crystal; symmetry; method; result
IrCu5; R32; PBEsol; "volume of the unit cell (hexagonal axes, Z = 3) 214.7 Å³; volume per atom 11.93 Å³"
In1 O3 Si1; P-31m, No. 162; MACE-MPA-0 (machine-learned potential); volume of the unit cell (10 atoms) 141.3 Å³
Cd1 Pb3 Se2 Te2; R3m, No. 160; r²SCAN; "volume of the unit cell (hexagonal axes, 24 atoms) 727.6 Å³; volume per atom 30.31 Å³"
Ga2 Pd8 Si1; C2/m, No. 12; r²SCAN; volume of the unit cell (22 atoms) 328.0 Å³
C3H6N6O5; P21/c, No. 14; HSE06+D3(BJ); "volume of the unit cell (80 atoms) 776.3 Å³; volume per atom 9.703 Å³"
Be1 Cu2 Ge1 S4; Fmm2, No. 42; r²SCAN; "volume of the unit cell 548.8 Å³; number of formula units Z 4; volume per atom 17.15 Å³"
Al3 La1 Pt1; I4mm, No. 107; PBE; "volume of the unit cell 206.1 Å³; number of atoms in the cell 10"
Cd1 Mg2 S3 Se1 Zn1; Cm, No. 8; r²SCAN; "volume of the unit cell 373.9 Å³; number of formula units Z 2"
Cu2 In1 Rh1; I-4m2, No. 119; MACE-MPA-0 (machine-learned potential); volume of the unit cell (Z = 2) 118.2 Å³
high-pressure orthorhombic FeP4; -; HSE06; "volume of the unit cell 278.6 Å³; number of atoms in the cell 20"
HfNbTa2C4; P2/m; PET-OMat-S (machine-learned potential); volume of the unit cell (8 atoms) 92.51 Å³
Cs2MoOBr5; I4mm; MACE-MPA-0 (machine-learned potential); "volume of the unit cell 652.5 Å³; number of atoms in the cell 18"
In1 La1 Na2 Se4; P2/m, No. 10; PBEsol; "volume of the unit cell 206.9 Å³; number of formula units Z 1; volume per atom 25.86 Å³"
Al3 Co4 Fe1; Im-3m, No. 229; PBE; volume of the unit cell (Z = 2) 185.1 Å³
Al2 In1 N3; P3m1, No. 156; r²SCAN; "volume of the unit cell 72.35 Å³; number of formula units Z 1"
InGeSe; R-3m; HSE06+D3; "volume of the unit cell (hexagonal axes) 473.2 Å³; number of formula units Z 6"